{"formula": "Ca2YNi6Zn9", "sg": "P6/mmm", "xc": "DFT-r2SCAN", "unscreened plasma energy of free electrons [eV]": 4.36, "least unscreened plasma energy over polarisations [eV]": 3.37, "lowest plasmon [eV]": 12.56, "plasmonic quality −ε1/ε2 at 633 nm": 0.35, "sunlight absorbed by an opaque piece [%]": 35, "daylight through a 10 nm film [%]": 30}
{"formula": "Sc4SiCSb", "sg": "Cmcm", "xc": "DFT-r2SCAN", "unscreened plasma energy of free electrons [eV]": 2.24, "least unscreened plasma energy over polarisations [eV]": 2.15, "lowest plasmon [eV]": 15.43, "sunlight absorbed by an opaque piece [%]": 56, "daylight through a 10 nm film [%]": 30, "width of hyperbolic range [eV]": 0.00}
{"formula": "Ti3NbB4", "sg": "Amm2", "xc": "DFT-r2SCAN", "unscreened plasma energy of free electrons [eV]": 4.47, "least unscreened plasma energy over polarisations [eV]": 3.45, "lowest plasmon [eV]": 21.25, "sunlight absorbed by an opaque piece [%]": 48, "daylight through a 10 nm film [%]": 27, "width of hyperbolic range [eV]": 0.03}
{"formula": "Y4AlGe3", "sg": "Pmm2", "xc": "DFT-r2SCAN", "unscreened plasma energy of free electrons [eV]": 3.34, "least unscreened plasma energy over polarisations [eV]": 1.75, "lowest plasmon [eV]": 14.61, "sunlight absorbed by an opaque piece [%]": 53, "daylight through a 10 nm film [%]": 31, "width of hyperbolic range [eV]": 0.00}
{"formula": "Ta2FeRh", "sg": "P4/mmm", "xc": "DFT-r2SCAN", "unscreened plasma energy of free electrons [eV]": 4.27, "least unscreened plasma energy over polarisations [eV]": 2.59, "lowest plasmon [eV]": 9.90, "plasmonic quality −ε1/ε2 at 633 nm": 0.01, "sunlight absorbed by an opaque piece [%]": 38, "daylight through a 10 nm film [%]": 22}
{"formula": "ordered Hf0.5Zr0.25Ti0.25N", "sg": "P2/m", "xc": "DFT-r2SCAN", "unscreened plasma energy of free electrons [eV]": 7.33, "least unscreened plasma energy over polarisations [eV]": 6.52, "lowest plasmon [eV]": 3.26, "width of clear window above plasmon [eV]": 0.00, "plasmonic quality −ε1/ε2 at 633 nm": 3.4, "sunlight absorbed by an opaque piece [%]": 17}
{"formula": "Ti2RuAl", "sg": "P4/mmm", "xc": "DFT-r2SCAN", "unscreened plasma energy of free electrons [eV]": 3.04, "least unscreened plasma energy over polarisations [eV]": 2.33, "lowest plasmon [eV]": 15.97, "sunlight absorbed by an opaque piece [%]": 43, "daylight through a 10 nm film [%]": 17, "width of hyperbolic range [eV]": 0.00}
{"formula": "MgHf5Ir6", "sg": "Immm", "xc": "DFT-r2SCAN", "unscreened plasma energy of free electrons [eV]": 4.86, "least unscreened plasma energy over polarisations [eV]": 2.92, "lowest plasmon [eV]": 18.73, "sunlight absorbed by an opaque piece [%]": 43, "daylight through a 10 nm film [%]": 26, "width of hyperbolic range [eV]": 0.00}
{"formula": "La3NiPt2ZnSn2", "sg": "Amm2", "xc": "DFT-r2SCAN", "unscreened plasma energy of free electrons [eV]": 3.02, "least unscreened plasma energy over polarisations [eV]": 2.59, "lowest plasmon [eV]": 13.30, "plasmonic quality −ε1/ε2 at 633 nm": 0.13, "sunlight absorbed by an opaque piece [%]": 45, "daylight through a 10 nm film [%]": 29}
{"formula": "HfTaRu2", "sg": "Fm-3m", "xc": "DFT-r2SCAN", "unscreened plasma energy of free electrons [eV]": 5.15, "lowest plasmon [eV]": 15.83, "sunlight absorbed by an opaque piece [%]": 45, "daylight through a 10 nm film [%]": 21, "mean interband ε2 from 800 to 2500 nm": 25}
{"formula": "Au6ZnAl", "sg": "P-6m2", "xc": "DFT-r2SCAN", "unscreened plasma energy of free electrons [eV]": 7.57, "least unscreened plasma energy over polarisations [eV]": 6.93, "plasmonic quality −ε1/ε2 at 633 nm": 2.4, "sunlight absorbed by an opaque piece [%]": 22, "daylight through a 10 nm film [%]": 50, "width of hyperbolic range [eV]": 0.00}
{"formula": "La2YC6", "sg": "C2/m", "xc": "DFT-r2SCAN", "unscreened plasma energy of free electrons [eV]": 5.68, "least unscreened plasma energy over polarisations [eV]": 5.15, "lowest plasmon [eV]": 2.87, "width of clear window above plasmon [eV]": 0.02, "plasmonic quality −ε1/ε2 at 633 nm": 4.8, "sunlight absorbed by an opaque piece [%]": 25}
{"formula": "Ca3Ni4Al2", "sg": "C2/m", "xc": "DFT-r2SCAN", "unscreened plasma energy of free electrons [eV]": 4.08, "least unscreened plasma energy over polarisations [eV]": 2.33, "lowest plasmon [eV]": 11.72, "plasmonic quality −ε1/ε2 at 633 nm": 0.37, "sunlight absorbed by an opaque piece [%]": 39, "daylight through a 10 nm film [%]": 35}
{"formula": "Y12Pd5In", "sg": "Immm", "xc": "DFT-r2SCAN", "unscreened plasma energy of free electrons [eV]": 1.64, "least unscreened plasma energy over polarisations [eV]": 1.50, "lowest plasmon [eV]": 11.86, "plasmonic quality −ε1/ε2 at 633 nm": 0.22, "sunlight absorbed by an opaque piece [%]": 42, "daylight through a 10 nm film [%]": 29}
{"formula": "Sc5NiRu4", "sg": "P4/mmm", "xc": "DFT-r2SCAN", "unscreened plasma energy of free electrons [eV]": 5.59, "lowest plasmon [eV]": 11.46, "sunlight absorbed by an opaque piece [%]": 41, "daylight through a 10 nm film [%]": 36, "width of hyperbolic range [eV]": 0.00, "mean interband ε2 from 800 to 2500 nm": 21}
{"formula": "Sr3Ag2Au", "sg": "Cmmm", "xc": "DFT-r2SCAN", "unscreened plasma energy of free electrons [eV]": 5.41, "least unscreened plasma energy over polarisations [eV]": 5.27, "lowest plasmon [eV]": 9.80, "plasmonic quality −ε1/ε2 at 633 nm": 0.06, "sunlight absorbed by an opaque piece [%]": 39, "daylight through a 10 nm film [%]": 44}